silver aluminum sulfide (AgAlS₂) (R3m) | HSE06 | ΔE_f -0.80 eV per atom
Cr₂Sb₃ (C2/m) | r²SCAN | density of states at the Fermi energy including spin-orbit interaction 0.35 per eV per atom
melt-quenched amorphous Al₂SiO₅, Co_Al center | HSE06 (remark: this method missed its lab check; a learned potential made the glass; HSE06 spreads holes too much in silica) | standard deviation of the site distribution of vertical levels for the +1 to 0 transition, referenced to the valence band top 0.19 eV | standard deviation of the site distribution of vertical levels for the 0 to -1 transition, referenced to the valence band top 0.46 eV | standard deviation of the site distribution of vertical levels for the -1 to 0 transition, referenced to the valence band top 0.43 eV | standard deviation of the site distribution of vertical levels for the -2 to -1 transition, referenced to the valence band top 0.81 eV
As₃Pd₄Sr₂ (I4̄m2) | LDA (remark: doubtful) | near-Fermi-level density of states (DOS, window half-width ≈ 0.2 eV) 0.531 states/eV per atom
H₂LaO₄Yb (Pm) | PBEsol | volume 11.5 Å³ per atom
AlB2-type vanadium diboride (P6/mmm) | revPBE | isotropic modulus of rigidity 235 GPa | orientation-averaged Young's modulus 549 GPa | Poisson coefficient ν in the isotropic approximation 0.168 | C11 665 GPa | C12 116 GPa | C13 119 GPa [lab value: Young's modulus = 510 GPa]
La8RuRh2Ir (P2/m) | r²SCAN | density of states at the Fermi energy including spin-orbit interaction 0.78 per eV per atom | cohesion energy calculated with SO coupling 5.02 eV per atom
GeLa₂Ni₃ (R3̄m) | PBEsol | ΔE_f -0.44 eV per atom
cesium periodate (CsIO₄) (Pnma) | r²SCAN | mean on-site interatomic force constant (IFC) for Cs 30 N/m | mean on-site interatomic force constant (IFC) for I 1001 N/m | mean on-site interatomic force constant (IFC) for O 229 N/m
C₂₀H₂₂N₄O₆S₂ (P1̄) | r²SCAN+rVV10 | bulk/shear modulus ratio 3.30 | speed of sound (longitudinal) 3.73 km s⁻¹ | transverse speed of sound 1.73 km s⁻¹ | average sound velocity 1.95 km s⁻¹ | characteristic Debye temperature Θ 272 K | amorphous limit of the lattice thermal conductivity 0.87 W/(m K)
hexagonal PbI₂(0001) [4H polytype]/monoclinic Ag₂SiS₃(101̄) | r²SCAN+rVV10 | work of separation (WoS) 0.166 J/m² | shortest interfacial contact distance 3.00 Å | interfacial dipole -0.358 eV
rhombohedral AlF₃(101̄4)/fcc Rh(111) | r²SCAN+rVV10 (remark: an idealized interface; this method failed its lab check) | clamped-ion inverse interface capacitance -0.3 m²/F | interface contribution to EOT (frozen ions) -0.1 Å
As₂O₇SrZn (P2₁/c), 600 K | r²SCAN | median heat-carrier MFP 12 nm | median group velocity of heat-carrying phonons 2.4 km s⁻¹ | τ_median of heat-conducting phonons 3.7 ps
CaMn₂O₄ marokite | r²SCAN+U | bulk modulus 127 GPa
In₂Se₂Te₂Zn (P1) | r²SCAN+rVV10 | hull distance 10 meV/atom | energy of cohesion 3.08 eV per atom | ρ 5.58 g/cm3 | energy of formation including the spin-orbit interaction -0.592 eV per atom
CoLa₂Rh (Amm2) | r²SCAN | ρλ along the worst axis 44.4 ×10⁻¹⁶ Ω m²
Al₅N₂P₂Sb (R3m) | PBEsol (remark: doubtful) | near-Fermi-level density of states (DOS, window half-width ≈ 0.2 eV) 0.181 states/eV per atom
ZrTiFe2 (P4/mmm) | r²SCAN | ε_2 at 0.5 eV excluding the intraband (Drude) term 40 | ε_2 at 0.75 eV excluding the intraband (Drude) term 20 | ε_2 at 1 eV excluding the intraband (Drude) term 21 | ε_2 at 1.25 eV excluding the intraband (Drude) term 20 | ε_2 at 1.5 eV excluding the intraband (Drude) term 20 | ε_2 at 2 eV excluding the intraband (Drude) term 18
Cr₂IrRu₅ (Amm2) | r²SCAN | Curie temperature (Tc) 1240 K
Ag₃PtSr₄ (Pmm2) | r²SCAN | ρλ along the worst axis 33.6 ×10⁻¹⁶ Ω m²
Al₄CdO₇ (C2/c), holes | r²SCAN + spin-orbit coupling | peak τ-scaled power factor σS²/τ at 300 K 14 ×10¹⁰ W/(m K² s) | peak τ-scaled power factor σS²/τ at 600 K 19 ×10¹⁰ W/(m K² s) | peak τ-scaled power factor σS²/τ at 900 K 20 ×10¹⁰ W/(m K² s)
C₆H₁₆ClN (P31c) | r²SCAN+rVV10 shifted to the HSE06 gap | threshold energy for direct absorption of 1 per micrometer 7.35 eV | calculated onset energy in excess of the band gap E_g 0.23 eV | threshold energy for direct absorption of 10 per micrometer 7.40 eV | direct absorption coefficient at 589 nm 0.00 per μm | maximum theoretical PV efficiency for a 0.5-micrometer-thick absorber (direct absorption only) 0.0 %
Cu5ScS4 (Immm) | r²SCAN | hull distance 97 meV/atom | energy of cohesion 4.17 eV per atom | ρ 5.17 g/cm3
AlFeRh₂ (P4/mmm) | r²SCAN | lowest optical phonon frequency at Γ (imaginary shown as negative) 141.8 cm-1
O₆ScY₃ (Ia3̄), Oᵢ center | r²SCAN with HSE06 band edges | (0/2−) defect level above the top of the valence band 1.86 eV | (0/2−) defect level below the bottom of the conduction band 3.51 eV
Cu3POSe3 (Cm) | r²SCAN | electron effective mass m* 0.26 m_e
CuAu-type silver indium sulfide | HSE06 | calculated band gap 1.33 eV [lab value: AgInS2 (chalcopyrite, I-42d): band gap = 1.9 eV (298 K, low-temperature form)]
marcasite-type CuSe₂(101)/orthorhombic PtO₂(110) | r²SCAN+rVV10 | shortest interfacial contact distance 1.85 Å | interfacial dipole -1.98 eV
Cu3Zn2Al (Cmmm) | r²SCAN | absorptive part ε_2 of the interband dielectric function averaged from 800 to 2500 nm 7.8
Br₂Cl₆In₃U (C2/m) | HSE06 | calculated band gap 0.82 eV
strontium tungstate (SrWO₄) (P4/nbm), Nb_W center | r²SCAN with HSE06 band edges | E_ZPL (electron capture, initial charge 0) 3.86 eV | Franck-Condon shift d_FC for capture of an electron by a center of charge 0 1.18 eV | avg. phonon energy (e⁻ capture at q = 0) 59 meV | Huang–Rhys factor (lower bound) for electron capture in the 0 charge state 19.9 | luminescence band maximum for radiative capture of an electron by the defect with charge 0 2.68 eV
GeMgO₆W (P3̄1c) | r²SCAN | O 2p electron count per atom (filled states) 5.0 | occupied O 2p band centre relative to the VBM -2.39 eV